Calculated properties

Formula	Symmetry	Theory	Remark	Magnetic moment [μB per formula unit]
tetragonal CaZrV₂O₈	I4̄m2, tetragonal	DFT (r2SCAN)	-	0.00
hexagonal BaNb₂(CN)₆	P6/mmm, hexagonal	DFT (r2SCAN)	the magnetic order is undecided	3.61
orthorhombic CsBr₂F	Pmc2₁, orthorhombic	DFT (r2SCAN)	-	0.00
orthorhombic Th₃Ni₄Si₄	Immm, orthorhombic	DFT (r2SCAN)	-	0.00
monoclinic Sr₂CoMnSi₂O₁₀	P2₁/c, monoclinic	DFT (r2SCAN)	-	0.00
rhombohedral HfCr₃C₂N₂	R3̄m, rhombohedral	hybrid DFT (HSE06)	not the ground state	7.93
cubic NbVZn₄	F4̄3m, cubic	DFT (r2SCAN)	-	0.73
orthorhombic Cu₂SiTe₃	Cmc2₁, orthorhombic	hybrid DFT (HSE06)	-	0.00
LiNbO3	Pca21	DFT (r2SCAN)	-	0.00
hexagonal NbBr₂Cl₃	P6₃/mmc, hexagonal	optB86b-vdW	-	0.00
hexagonal Ba₅Sb₃H	P6₃/mcm, hexagonal	DFT (PBE)	-	0.00
Fe2Pd6Sb	Fmmm	DFT (r2SCAN)	-	0.00
LiYGa4	P-6m2	DFT (PBE)	-	0.00
triclinic Na₂CaZrO₄	P1, triclinic	DFT (r2SCAN)	-	0.00
HgXe7I8F56	C2/m	r²SCAN+rVV10	-	0.00
Rb2CuCl3	Pnma	DFT (r2SCAN)	-	0.00
cubic TaIrCo₄	F4̄3m, cubic	hybrid DFT (HSE06)	-	7.93
trigonal NiAlSi	P3m1, trigonal	DFT (r2SCAN)	-	0.00
rhombohedral Li₄CoFe₃O₈	R3̄m, rhombohedral	r²SCAN+U	-	0.00
AuPClF3	P21/m	r²SCAN+D4	-	0.00
orthorhombic Y₃O₄Br	Cmcm, orthorhombic	hybrid DFT (HSE06)	-	0.00
orthorhombic Mg₃V₂O₈	Cmce, orthorhombic	r²SCAN+rVV10	-	0.00
Ba3AlP3	Cmce	DFT (r2SCAN)	-	0.00
eta-carbide W₆Fe₆C	-	DFT (PBE)	-	2.18